With HSE06 hybrid DFT, we obtain for Be on B's site in Li6Ho(BO3)3 in P21/c (site 4e at 0.41 0.64 0.34) (remark: 4f levels left out) a (+1/0) defect level above the top of the valence band of 0.81 eV, a donor ionization energy (+1/0) of 5.78 eV, an acceptor ionization energy (0/-1) of 1.06 eV and a (0/-1) defect level below the bottom of the conduction band of 5.52 eV.
With r²SCAN with HSE06 band edges, we obtain for a Gd_Cu center in monoclinic copper germanium sulphide (4a (0, 0.08, 0)) (remark: further charges may be stable; 4f levels left out) a (+2/0) defect level above the top of the valence band of 0.76 eV and a (+2/0) defect level below the bottom of the conduction band of 0.44 eV.
Calculations on a V_Ga center in cubic ordered Ga0.25Al0.75P in P-43m, #215 with r²SCAN with HSE06 band edges (remark: further charges may be stable) yield a (+3/+1) defect level above the top of the valence band of 0.68 eV, a (+3/+1) defect level below the bottom of the conduction band of 1.64 eV, a (+1/-1) defect level above the top of the valence band of 1.01 eV, a (+1/-1) defect level below the bottom of the conduction band of 1.31 eV, a (-1/-2) defect level above the top of the valence band of 1.35 eV and a (-1/-2) defect level below the bottom of the conduction band of 0.97 eV.
With r²SCAN+rVV10 with HSE06 band edges, we obtain for a N_S center in ottemannite ditin trisulfide (Wyckoff 4c, x = 0.02, y = 0.25, z = 0.39) an acceptor ionization energy (0/-1) of 0.39 eV and a (0/-1) defect level below the bottom of the conduction band of 0.85 eV.
Calculations on a Hg_Cu center in tetragonal B1 Cu1 Hg2 S4 in I-4, #82 with HSE06 hybrid DFT (remark: further charges may be stable) yield a (+1/0) defect level above the top of the valence band of 1.25 eV and a donor ionization energy (+1/0) of 0.00 eV.
Calculations on a V_Ga center in triclinic Ag1 Ga1 S5 Zn3 in P1, #1 (1a (0.01, 0.19, 0.6)) with r²SCAN with HSE06 band edges (remark: further charges may be stable) yield a (+2/+1) defect level above the top of the valence band of 0.15 eV, a (+2/+1) defect level below the bottom of the conduction band of 2.70 eV, a (+1/-1) defect level above the top of the valence band of 0.91 eV, a (+1/-1) defect level below the bottom of the conduction band of 1.94 eV, a (-2/-3) defect level above the top of the valence band of 1.83 eV and a (-2/-3) defect level below the bottom of the conduction band of 1.03 eV.
Calculations on a N_S center in monoclinic Nb1 S4 in C2/c, #15 (8f site, fractional coordinates 0.23, 0.31, 0.76) with HSE06 hybrid DFT yield a (+1/0) defect level above the top of the valence band of 0.23 eV, a donor ionization energy (+1/0) of 1.38 eV, an acceptor ionization energy (0/-1) of 0.99 eV and a (0/-1) defect level below the bottom of the conduction band of 0.62 eV.
Calculations on an In_i center in orthorhombic LiInSe2 (LISe) in Pna2_1, #33 with HSE06 hybrid DFT yield a (+1/-1) defect level above the top of the valence band of 2.47 eV and a (+1/-1) defect level below the bottom of the conduction band of 0.18 eV.
With HSE06 hybrid DFT, we obtain for a V_Ga center in orthorhombic Ga1 S3 Y1 in Ama2, #40 a (+3/+1) defect level above the top of the valence band of 0.40 eV, a (+3/+1) defect level below the bottom of the conduction band of 2.45 eV, a (+1/-1) defect level above the top of the valence band of 1.54 eV, a (+1/-1) defect level below the bottom of the conduction band of 1.30 eV, a (-1/-3) defect level above the top of the valence band of 2.18 eV and a (-1/-3) defect level below the bottom of the conduction band of 0.66 eV.
Calculations on an Al_S center in olivine-type magnesium thioaluminate (Wyckoff 4c, x = 0.07, y = 0.25, z = 0.77) with DD-RSH-CAM (remark: further charges may be stable) yield a (+3/+2) defect level above the top of the valence band of 2.29 eV, a (+3/+2) defect level below the bottom of the conduction band of 2.44 eV, a (+2/+1) defect level above the top of the valence band of 2.40 eV, a (+2/+1) defect level below the bottom of the conduction band of 2.33 eV, a (+1/0) defect level above the top of the valence band of 3.22 eV and a donor ionization energy (+1/0) of 1.52 eV.
Calculations on a Li_Cd center in rhombohedral Cd1 N8 Na4 U3 in R-3m, #166 with HSE06 hybrid DFT yield an acceptor ionization energy (0/-1) of 0.04 eV and a (0/-1) defect level below the bottom of the conduction band of 2.23 eV.
Calculations on a Ni_Sn center in Janus SnSeS with HSE06 hybrid DFT yield a (+2/0) defect level above the top of the valence band of 0.32 eV, a (+2/0) defect level below the bottom of the conduction band of 1.30 eV, an acceptor ionization energy (0/-1) of 1.07 eV and a (0/-1) defect level below the bottom of the conduction band of 0.56 eV.
With r2SCAN meta-GGA, we obtain for the Ga_Si-H_i complex in 4H-carborundum in P6_3mc, #186 a (0/-2) defect level above the top of the valence band of 2.16 eV.
Calculations on a V_O center in pyrite-type stannic oxide in Pa-3, #205 with r²SCAN with HSE06 band edges (remark: further charges may be stable) yield a (+2/+1) defect level above the top of the valence band of 2.54 eV, a (+2/+1) defect level below the bottom of the conduction band of 0.02 eV, a (+1/0) defect level above the top of the valence band of 2.56 eV and a donor ionization energy (+1/0) of 0.01 eV.
With DD-RSH-CAM, we obtain for a H_i center in trigonal Ca1 O3 Sr2 in P-3m1, #164 a (+1/-1) defect level above the top of the valence band of 4.74 eV and a (+1/-1) defect level below the bottom of the conduction band of 1.75 eV.
With r²SCAN+rVV10 with HSE06 band edges, we obtain for a V_Mg center in orthorhombic Hg2 Mg1 S3 in Cmc2_1, #36 (remark: further charges may be stable) a (+4/+2) defect level above the top of the valence band of 0.41 eV, a (+4/+2) defect level below the bottom of the conduction band of 1.34 eV, a (+2/0) defect level above the top of the valence band of 0.83 eV, a (+2/0) defect level below the bottom of the conduction band of 0.92 eV, a (0/-2) defect level above the top of the valence band of 1.01 eV and a (0/-2) defect level below the bottom of the conduction band of 0.74 eV.
With HSE06 hybrid DFT, we obtain for a V_O center in monoclinic Bi2 O6 Te1 in P2_1/c, #14 (4e (0.14, 0.09, 0.22)) (remark: further charges may be stable) a (+2/0) defect level above the top of the valence band of 2.16 eV and a (+2/0) defect level below the bottom of the conduction band of 2.75 eV.
With r2SCAN meta-GGA, we obtain for a Ti_Ga center in Ga40O60 glass (at.%) (⟨…⟩ over sites) (remark: the same calculation in HSE06 failed its lab check; a learned potential made the glass; only 3 of 6 sites gave a value) a (+1/0) defect level above the top of the valence band of 3.04 eV.
With r²SCAN with HSE06 band edges, we obtain for a Si_i center in triclinic Ca3 Na2 O16 Si6 in P-1, #2 a (+4/+2) defect level above the top of the valence band of 2.79 eV, a (+4/+2) defect level below the bottom of the conduction band of 3.30 eV, a (-1/-2) defect level above the top of the valence band of 5.31 eV and a (-1/-2) defect level below the bottom of the conduction band of 0.78 eV.
With HSE06 hybrid DFT, we obtain for a V_In center in tetragonal Ag1 In1 Mg2 Se4 in I-42m, #121 (remark: further charges may be stable) a (+2/+1) defect level above the top of the valence band of 0.42 eV, a (+2/+1) defect level below the bottom of the conduction band of 1.79 eV, a (+1/0) defect level above the top of the valence band of 0.79 eV and a donor ionization energy (+1/0) of 1.42 eV.
With HSE06 hybrid DFT, we obtain for Sr on Hf's site next to a vacancy of O in HfO2 in Pca21 (remark: the host may rearrange around Sr_Hf–v_O(+2)) a (+2/0) defect level above the top of the valence band of 0.68 eV and a (+2/0) defect level below the bottom of the conduction band of 5.41 eV.
With HSE06 hybrid DFT, we obtain for the V_Mo-V_Mo complex in 2H-molybdenum(IV) sulfide in P6_3/mmc, #194 (remark: v_Mo–v_Mo(-1) can rearrange into a lower defect; v_Mo–v_Mo can rearrange into a lower defect; the host may rearrange around v_Mo–v_Mo(-1)) an acceptor ionization energy (0/-1) of 0.21 eV and a (0/-1) defect level below the bottom of the conduction band of 1.23 eV.
With DD-RSH-CAM, we obtain for Zr on La's site in ZrCuSiAs-type LaZnAsO in P4/nmm a (+1/0) defect level above the top of the valence band of 1.43 eV and a donor ionization energy (+1/0) of 0.13 eV.
Calculations on a H_i center in ordered inverse spinel dimagnesium titanate with r²SCAN with HSE06 band edges yield a (+1/0) defect level above the top of the valence band of 3.97 eV and a donor ionization energy (+1/0) of 1.26 eV.
Calculations on a Cl_S center in orthorhombic Ir1 S1 Sb1 in Pbca, #61 with r²SCAN with HSE06 band edges (remark: further charges may be stable) yield a (+1/0) defect level above the top of the valence band of 1.92 eV and a donor ionization energy (+1/0) of 0.17 eV.
Calculations on a Co_Cu center in tetragonal Al1 Cu2 In1 S4 in I-4, #82 (2a (0, 0, 0)) with r²SCAN with HSE06 band edges (remark: further charges may be stable) yield a (+1/0) defect level above the top of the valence band of 1.26 eV and a donor ionization energy (+1/0) of 0.80 eV.
With HSE06 hybrid DFT, we obtain for an O_i center in cubic ordered In1.5Ga0.5O3 in Ia-3, #206 a (+1/0) defect level above the top of the valence band of 0.73 eV, a donor ionization energy (+1/0) of 2.02 eV, a (0/-2) defect level above the top of the valence band of 2.12 eV and a (0/-2) defect level below the bottom of the conduction band of 0.62 eV.
Calculations on a N_i center in Zr33.33O66.67 glass (at.%) (⟨…⟩ over sites) with HSE06 hybrid DFT (remark: this method failed its lab check; a learned potential made the glass) yield a (+1/0) defect level above the top of the valence band of 2.53 eV, a donor ionization energy (+1/0) of 2.68 eV, an acceptor ionization energy (0/-1) of 2.52 eV, a (0/-1) defect level below the bottom of the conduction band of 2.69 eV, a (-1/-2) defect level above the top of the valence band of 3.72 eV and a (-1/-2) defect level below the bottom of the conduction band of 1.49 eV.
With HSE06 hybrid DFT, we obtain for a Gd_C center in cubic C (carbon) in Fd-3m, #227 (remark: 4f levels left out) a (+2/+1) defect level above the top of the valence band of 0.08 eV, a (+2/+1) defect level below the bottom of the conduction band of 5.23 eV, a (+1/0) defect level above the top of the valence band of 1.21 eV, a donor ionization energy (+1/0) of 4.09 eV, an acceptor ionization energy (0/-1) of 2.39 eV and a (0/-1) defect level below the bottom of the conduction band of 2.91 eV.
Calculations on a C_N center in triclinic Mg4 N4 Ti1 in P-1, #2 (Wyckoff 2i, at 0.49 0.81 0.89 in direct coordinates) with r²SCAN with HSE06 band edges yield an acceptor ionization energy (0/-1) of 1.36 eV and a (0/-1) defect level below the bottom of the conduction band of 1.42 eV.
With r²SCAN with HSE06 band edges, we obtain for a Ge_P center in arsenopyrite-type rhodium diphosphide (4e (0.34, 0.62, 0.13)) an acceptor ionization energy (0/-1) of 0.01 eV and a (0/-1) defect level below the bottom of the conduction band of 0.81 eV.
Calculations on a S_Al center in Al40O60 glass (at.%) (⟨…⟩ over sites) with r2SCAN meta-GGA (remark: the same calculation in HSE06 failed its lab check; a learned potential made the glass) yield a (+3/+2) defect level above the top of the valence band of 1.38 eV, a (+2/+1) defect level above the top of the valence band of -0.27 eV, a (+1/0) defect level above the top of the valence band of 2.52 eV and a (+3/+1) defect level above the top of the valence band of 0.56 eV.